formula & symmetry & system & theory & adsorption energy E_ads of O at the HSE06 level [eV] \\
\hline
rock-salt ThN & Fm-3m & (100) surface & the study of adsorption in HSE06 (starting from r2SCAN's structures) & -1.371 \\
Nb4AlC3 & P63/mmc & (0001) surface & the study of adsorption in HSE06 (starting from r2SCAN's structures) & -2.095 \\